At the r2SCAN meta-GGA level, PtNa₂Se₂ (Cmc2₁) shows a cell volume (20 atoms) of 450.8 Å³. At the DFT (PBEsol) level, InLaO₃ (P6₃/mmc) shows a cell volume of 154.6 Å³, a number of atoms in the cell of 10 and a volume per atom of 15.46 Å³. According to r2SCAN+rVV10, AlScNiS₄ (Imma) has a cell volume of 1049 Å³ and a number of formula units Z of 8. At the DFT (PBE) level, Rh₉Sb₁₀ (C2/m) shows a cell volume of 771.8 Å³, a number of atoms in the cell of 38 and a volume per atom of 20.31 Å³. At the MACE-MPA-0 (machine-learned potential) level, GaAlNi₁₂Fe₂ (I4/mmm) shows a cell volume of 360.5 Å³, a number of atoms in the cell of 32 and a volume per atom of 11.27 Å³. According to MACE-MPA-0 (machine-learned potential), SiGe₃C₆ (Cm) has a cell volume of 215.8 Å³ and a number of formula units Z of 2. At the SevenNet-l3i5 (machine-learned potential) level, wurtzite CdSe (P63mc) shows a cell volume of 119.9 Å³ and a number of atoms in the cell of 4. At the r2SCAN meta-GGA level, Ru₂FeV (Fm3̄m) shows a cell volume of 212.2 Å³, a number of formula units Z of 4 and a volume per atom of 13.26 Å³. At the CHGNet 0.3.0 (machine-learned potential) level, B2 GaCo (Pm3̄m) shows a cell volume (Z = 1) of 23.94 Å³ and a volume per atom of 11.97 Å³. At the SevenNet-0 (machine-learned potential) level, rock-salt ZnTe (Fm-3m) shows a cell volume of 192.9 Å³ and a number of atoms in the cell of 8. At the PET-OMat-S (machine-learned potential) level, AlGaIn₂As₄ (I4̄) shows a cell volume (16 atoms) of 423.1 Å³. According to WC, ReNbB (Fmmm) has a cell volume (24 atoms) of 296.8 Å³.